Simulation summary

We ran r²SCAN on MnRuPtAl in F-43m and found that its Mn–Pt nearest-neighbor distance is 2.62 angstrom, its Mn–Ru nearest-neighbor distance is 2.62 angstrom and its Ru–Al nearest-neighbor distance is 2.62 angstrom.
When NiSnF6 in R-3, rhombohedral is calculated with r2SCAN+U, the in-plane electron effective mass m*_ab is 0.62 m_0 and the conduction-band effective mass along c is 0.58 m_0.
When Gd3MnGaS7 in P6_3, hexagonal (at 600 K) is calculated with r²SCAN, the lattice thermal conductivity along the a axis is 0.84 W/m·K, the κ_L,b is 0.84 W/m·K and the κ_L along c is 1.2 W/m·K.
When Ca3Mg2Zn7 in R-3m, rhombohedral is calculated with r²SCAN, the ΔE_f is -0.24 eV atom⁻¹.
We ran r²SCAN on ZnS in R3m, rhombohedral (+3% biaxial strain in the (0001) plane) and found that its minimum optical phonon frequency ω_min at the Γ point (imaginary modes negative) is 58.52 cm-1.
We ran r2SCAN+rVV10 with HSE06 band edges on the TiO2(100) (P4_2/mnm)/rhombohedral LaAlO3(11-20) heterointerface and found that its valence band lineup (TiO2 measured from LaAlO3) is -0.0825 eV and its conduction band lineup (TiO2 measured from LaAlO3) is -1.95 eV.
We ran r²SCAN on ScZn2 in Imma, orthorhombic and found that its shear modulus G is 54.7 GPa, its Young modulus is 136 GPa, its Poisson's ratio ν is 0.24, its calculated density is 5.68 g cm⁻³, its bulk modulus is 86.0 GPa and its elastic anisotropy index Aᵁ is 0.34.
When Sc2Mn3RhSi4 in P-4m2 is calculated with r²SCAN, the R(450 nm) is 50 %, the R(550 nm) is 49 %, the R(633 nm) is 53 % and the R(650 nm) is 53 %.
We ran r2SCAN+U on VH2P3O10 in P2_1/c, monoclinic and found that its H–O nearest-neighbor distance is 0.98 angstrom, its P–O nearest-neighbor distance is 1.49 angstrom and its V–O nearest-neighbor distance is 1.95 angstrom.
When LaCu3O6 in P4_2/nmc, tetragonal is calculated with r²SCAN, the calculated bandgap is 0.00 eV.
We ran r²SCAN on Pt3Zn in C2/m, monoclinic and found that its absorptive part of the interband relative permittivity at 3 eV is 12 and its absorptive part of the interband relative permittivity at 5 eV is 5.5.
When CS2 in P4_2/mnm, tetragonal (at 2 GPa) is calculated with HSE06+BSE, the binding energy E_b of the lowest-energy direct exciton is 1.580 eV and the E_opt (first bright exciton) is 2.073 eV.
When CuPtSe3 in C2/m, monoclinic is calculated with r²SCAN, the D(E_F) is 0.56 per eV per atom.
When Fr2MoCl6 in Fm-3m, cubic is calculated with HSE, the calculated bandgap is 1.53 eV.
When MoSeTe in Pm, monoclinic is calculated with r2SCAN+D3(BJ), the V/N is 23.3 Å^3/atom.
When ordered ZnTe0.5S0.5 in I-42d, tetragonal is calculated with r²SCAN, the shear modulus G is 30 GPa and the Young modulus is 78 GPa.
When KLa2NbO6 in C2/m, monoclinic is calculated with SevenNet-0 (machine-learned potential), the V/N is 16.2 Å^3/atom.
When Sm2Mo2O7 in I4_1/a, tetragonal is calculated with r2SCAN+U, the fully spin-polarised energy range at the top of the valence band is 2.06 eV and the opposite-spin conduction band edge above the CBM is 1.31 eV.
We ran r²SCAN on Ti2FePdCu2Al2 in P-4m2, tetragonal and found that its ΔE_f is -0.45 eV atom⁻¹.
When ScNb2Mn9 in C2/m, monoclinic is calculated with r²SCAN, the nearest-neighbour Mn–Mn distance is 2.42 angstrom, the Nb–Mn nearest-neighbor distance is 2.83 angstrom and the Sc–Mn nearest-neighbor distance is 2.90 angstrom.
We ran r2SCAN+SOC on p-type carriers in BaHgSn in P6_3/mmc, hexagonal (remark: The undoped crystal's own electrons and holes change the coefficient by 10 μV/K or more up to 10²⁰ per cm³ at 300 K, up to 10²⁰ at 600 K and up to 10²⁰ at 900 K, and the second set's often at heavier doping and lower temperature too. Those values, of which some even have their sign reversed, hang on the overlap, and on giving electrons and holes the same relaxation time. r2SCAN can close a real gap) and found that its Seebeck coefficient α for a doping density of 1e+19/cm³ at 300 K is 2 μV/K, its Seebeck coefficient α for a doping density of 1e+20/cm³ at 300 K is 11 μV/K and its Seebeck coefficient α for a doping density of 1e+21/cm³ at 300 K is 21 μV/K.
We ran r²SCAN on Y2Cu3Ga in Imm2 and found that its R(450 nm) is 41 %, its R(550 nm) is 65 %, its R(633 nm) is 69 % and its R(650 nm) is 70 %.
We ran r2SCAN+rVV10 on NaNdSe2 in R-3m, rhombohedral (at 300 K) and found that its size of cubic forces relative to harmonic forces in per cent for classical thermal motion is 22, its percent of heat-carrying phonon scattering due to four-phonon processes is 13 and its Wigner coherence term as a percentage of total κ_L is 3.
We ran r²SCAN on TiIrGa in P-62m, hexagonal and found that its real relative permittivity (n² − k²) at 633 nm is 16 and its imaginary part of the dielectric function at 633 nm is 34.